Ti2CH (Fd-3m) was studied in r²SCAN, where its magnetic moment equals 0.00 μB/formula unit.

Within r²SCAN, Al<sub>2</sub>O<sub>2</sub>(O<sub>2</sub>) (P-1, triclinic) is found to have a total spin moment of 0.00 μB per formula unit.

Y<sub>2</sub>CdH<sub>2</sub> (yttrium cadmium hydride) (I4/mmm, tetragonal) was studied in LDA, where its total magnetic moment per formula unit equals 0.00 μB.

Within PBE+U, Bi4CoAl7O18 (P2) is found to have a magnetic moment of 0.00 μB per formula unit.

CdBrF (R-3m, rhombohedral) was studied in r²SCAN+D4, where its magnetic moment equals 0.00 μB/formula unit.

Within r²SCANh, Ca5Ge2Te2 (Cmce) is found to have a net magnetic moment of 0.00 μB/formula unit.

Within r²SCAN+rVV10, the Eu-Cu-Bi compound EuCuBi (P6<sub>3</sub>/mmc, hexagonal) is found to have a total magnetic moment of 7.01 μB/formula unit.

Rb3Co3F14 (C2/m) was studied in r²SCAN+U (remark: the magnetic order is undecided), where its magnetic moment equals 2.0 μB/formula unit.